In2GaP2As (Cm), substitutional Pb on the In site (PbIn) (next to 1 As and 3 P), 1 out of 12 by PBEsol → substitution energy 1.45 eV
Au(111) (Fm-3m) contact to LiRhO2(0001) (R-3m) by r²SCAN+rVV10 with HSE06 band edges (remark: this method failed a lab check: a barrier's change between two metals on one substrate) → electron barrier 2.21 eV, hole barrier 1.17 eV
NaTl2USe4 (P2/m) by r²SCAN+rVV10 → nearest neighbours (U–Se) 2.67 Å, nearest neighbours (Na–Se) 2.92 Å, nearest neighbours (Tl–Se) 3.17 Å
Y7C2Bi3 (Cmmm) by r²SCAN+rVV10 → states at Fermi level with spin-orbit coupling 0.57 per eV per atom